Simulation summary

Q: What does r2SCAN+rVV10 give for CdIn₂SiAs₃P (space group Cm, No. 8)?
A: The unit cell volume is 402.5 Å³ and the number of atoms in the cell is 16.

Q: What does PET-OMat-S+D3(BJ) (machine-learned potential) give for cadmium chloride (CdCl₂) (space group R3̄m, No. 166)?
A: The unit cell volume (hexagonal axes) is 226.8 Å³ and the number of atoms in the cell is 9.

Q: What does rVV10 give for C15 LuRh₂ (space group Fd3̄m, No. 227)?
A: The unit cell volume (Z = 8) is 426.2 Å³.

Task: estimate the PET-OMat-S (machine-learned potential) result for Mn₂FeGe (space group Ama2, No. 40).
Answer: unit cell volume 193.5 Å³ and number of formula units Z 4

Task: estimate the PBE result for ordered CsAuBr₂.₅Cl₀.₅ (space group Fmm2, No. 42).
Answer: unit cell volume 1463 Å³ and number of atoms in the cell 40

Task: estimate the PBEsol result for MgPbSe₂ (space group R3m, No. 160).
Answer: unit cell volume (hexagonal axes) 379.2 Å³ and number of atoms in the cell 12

Task: estimate the MACE-MPA-0+D3(BJ) (machine-learned potential) result for BaAl2HfO6 (space group P4/mmm).
Answer: unit cell volume 106.2 Å³, number of formula units Z 1 and volume per atom 10.62 Å³

Q: What does PBEsol give for LaY₂IrO₇ (space group Cmcm, No. 63)?
A: The unit cell volume (Z = 4) is 575.0 Å³.